Simulation summary

cobalt distannide (CoSn2) in Fm3̄m, no. 225
functional: DFT (r2SCAN)
coefficient of linear expansion at room temperature averaged over the three principal axes: 13.43 ppm/K
Grüneisen parameter at room temperature: 1.976
heat capacity at room temperature under constant pressure: 74.64 J/(mol K)
absolute entropy at 298.15 K: 111.30 J/(mol K)

La₂Mn₃Sn₅ in Ibam, no. 72
functional: DFT (r2SCAN)
ΔE_hull: 71 meV atom⁻¹
atomisation energy per atom: 3.79 eV per atom
density of states at the Fermi level: 0.51 per eV per atom
unrenormalised electronic heat capacity coefficient: 11.9 mJ/(mol K²)
mass density: 7.08 g/cm³
energy of formation including the spin-orbit interaction: -0.409 eV per atom

cobalt disulphide (CoS2) in C2/m, no. 12
functional: DFT (r2SCAN)
ΔE_hull: 50 meV atom⁻¹
atomisation energy per atom: 3.96 eV per atom
density of states at the Fermi level: 0.20 per eV per atom
unrenormalised electronic heat capacity coefficient: 1.41 mJ/(mol K²)
mass density: 4.77 g/cm³
measured: CoS2 (Pa-3): Sommerfeld coefficient = 21.6 mJ/(mol K²) (single crystal); CoS2 (cattierite, Pa-3): density = 4.8 g/cm³

HfMoCr₄ in F4̄3m, no. 216
functional: DFT (r2SCAN)
ΔE_hull: 229 meV atom⁻¹
atomisation energy per atom: 4.14 eV per atom
density of states at the Fermi level: 0.87 per eV per atom
unrenormalised electronic heat capacity coefficient: 12.24 mJ/(mol K²)
mass density: 9.72 g/cm³
energy of formation including the spin-orbit interaction: 0.183 eV per atom

CuGa₆ in Cmcm, no. 63
functional: DFT (r2SCAN)
ΔE_hull: 86 meV atom⁻¹
atomisation energy per atom: 2.95 eV per atom
density of states at the Fermi level: 0.35 per eV per atom
unrenormalised electronic heat capacity coefficient: 5.74 mJ/(mol K²)
mass density: 6.69 g/cm³

Mg3Rh5Si6 in Pmmn
functional: DFT (r2SCAN)
ΔE_hull: 92 meV atom⁻¹
atomisation energy per atom: 4.94 eV per atom
density of states at the Fermi level: 0.23 per eV per atom
unrenormalised electronic heat capacity coefficient: 7.6 mJ/(mol K²)
mass density: 6.01 g/cm³

CuMn₂F₉ in P3̄m1, no. 164
functional: r2SCAN+U
ΔE_hull: 33 meV atom⁻¹
density of states at the Fermi level: 0.13 per eV per atom
unrenormalised electronic heat capacity coefficient: 3.7 mJ/(mol K²)
mass density: 3.50 g/cm³

VTiCN in P4/nmm, no. 129
functional: PBEsol+DMFT
γ: 5.768 mJ/(mol K²)

Au in Fm-3m
functional: DFT (r2SCAN)
ΔE_hull: 0.0 meV atom⁻¹
atomisation energy per atom: 3.42 eV per atom
density of states at the Fermi level: 0.27 per eV per atom
unrenormalised electronic heat capacity coefficient: 0.63 mJ/(mol K²)
mass density: 18.65 g/cm³
measured: cohesive energy = 87.6 kcal/mol, or 3.8 eV per atom (heat of sublimation at 298 K), Sommerfeld coefficient = 0.75 mJ/(mol K²) (fcc), density = 19.3 g/cm³ (fc cubic, 293 K)

Ca₂Cu₄AuGe₃ in P4̄m2, no. 115
functional: DFT (r2SCAN)
ΔE_hull: 78 meV atom⁻¹
atomisation energy per atom: 3.85 eV per atom
density of states at the Fermi level: 0.36 per eV per atom
unrenormalised electronic heat capacity coefficient: 8.4 mJ/(mol K²)
mass density: 7.07 g/cm³
energy of formation including the spin-orbit interaction: -0.367 eV per atom

Ru3Al2B2 in Cmmm
functional: PBEsol+DMFT
γ: 8.568 mJ/(mol K²)

MoSi₇C₈ in P3m1, no. 156
functional: PBEsol+DMFT
γ: 3.10 mJ/(mol K²)

MoW₂B₆ in R3̄m, no. 166
functional: PBEsol+DMFT
γ: 8.721 mJ/(mol K²)

Sc₃Co in Cmcm, no. 63
functional: DFT (r2SCAN)
ΔE_hull: 27 meV atom⁻¹
atomisation energy per atom: 4.32 eV per atom
density of states at the Fermi level: 0.75 per eV per atom
unrenormalised electronic heat capacity coefficient: 7.08 mJ/(mol K²)
mass density: 3.91 g/cm³

CeGa₂Al₂ in I4/mmm, no. 139
functional: DFT (r2SCAN)
ΔE_hull: 0.0 meV atom⁻¹
atomisation energy per atom: 3.88 eV per atom
density of states at the Fermi level: 0.54 per eV per atom
unrenormalised electronic heat capacity coefficient: 6.35 mJ/(mol K²)
mass density: 5.60 g/cm³
measured: Sommerfeld coefficient = 80 mJ/(mol K²)

thallium arsenic selenide (Tl3AsSe3) in R3m, no. 160
functional: r2SCAN+rVV10
C_v(50 K): 112.0 J/(mol K)
C_v(100 K): 147.0 J/(mol K)
C_v(200 K): 165.9 J/(mol K)
C_v(298 K): 170.1 J/(mol K)
C_v(600 K): 173.6 J/(mol K)
C_v(1000 K): 174.3 J/(mol K)
measured: heat capacity = 176 J/(mol K) (hexagonal, single crystal)

YMnCo₃B in P6/mmm, no. 191
functional: DFT (r2SCAN)
ΔE_hull: 57 meV atom⁻¹
atomisation energy per atom: 4.88 eV per atom
density of states at the Fermi level: 0.61 per eV per atom
unrenormalised electronic heat capacity coefficient: 8.64 mJ/(mol K²)
mass density: 7.09 g/cm³

non-crystalline Si₀.₆₈N₀.₂₄O₀.₀₈ (ρ = 2.502 g/cm³)
functional: r2SCAN+rVV10
remark: a learned potential made the glass
lattice vibrational entropy at room temperature: 1.89 k_B per atom
zero-point energy (ZPE): 82.5 meV atom⁻¹

stannite CZGeSe (Cu2ZnGeSe4) in I4̄2m, no. 121
functional: DFT (r2SCAN)
C_v(50 K): 68.0 J/(mol K)
C_v(100 K): 134.4 J/(mol K)
C_v(200 K): 178.4 J/(mol K)
C_v(298 K): 189.6 J/(mol K)
C_v(600 K): 196.8 J/(mol K)
C_v(1000 K): 198.4 J/(mol K)

TiCoB in P-62m
functional: DFT (r2SCAN)
ΔE_hull: 17 meV atom⁻¹
atomisation energy per atom: 5.88 eV per atom
density of states at the Fermi level: 0.27 per eV per atom
unrenormalised electronic heat capacity coefficient: 1.95 mJ/(mol K²)
mass density: 6.44 g/cm³

Ag₂Al in Fm3̄m, no. 225
functional: DFT (PBEsol)
min. optical phonon freq. at Γ (imag. as negative): 115.8 1/cm
coefficient of linear expansion at room temperature averaged over the three principal axes: 17.75 ppm/K
Grüneisen parameter at room temperature: 2.151
heat capacity at room temperature under constant pressure: 74.25 J/(mol K)
absolute entropy at 298.15 K: 120.93 J/(mol K)
measured: Ag2Al (P63/mmc): heat capacity = 75.3 J/(mol K) (298 K); Ag2Al (P63/mmc): linear thermal expansion coefficient = 23 10⁻⁶/K (293 K, polycrystalline average derived from measured a- and c-axis expansion, X-ray diffraction)

EuPd₃B in Pm3̄m, no. 221
functional: DFT (r2SCAN)
ΔE_hull: 134 meV atom⁻¹
atomisation energy per atom: 4.65 eV per atom
density of states at the Fermi level: 1.06 per eV per atom
unrenormalised electronic heat capacity coefficient: 12.55 mJ/(mol K²)
mass density: 9.81 g/cm³

Sc₅Mg₂Rh₂Ag in P4/mbm, no. 127
functional: DFT (r2SCAN)
ΔE_hull: 45 meV atom⁻¹
atomisation energy per atom: 4.19 eV per atom
density of states at the Fermi level: 0.79 per eV per atom
unrenormalised electronic heat capacity coefficient: 18.6 mJ/(mol K²)
mass density: 4.60 g/cm³

Sr₂ZnSbN in P2₁/m, no. 11
functional: r2SCAN+rVV10
50 K vibrational entropy: 22.0 J/(mol K)
100 K vibrational entropy: 65.5 J/(mol K)
200 K vibrational entropy: 132.0 J/(mol K)
298 K vibrational entropy: 176.5 J/(mol K)
600 K vibrational entropy: 260.0 J/(mol K)
1000 K vibrational entropy: 322.5 J/(mol K)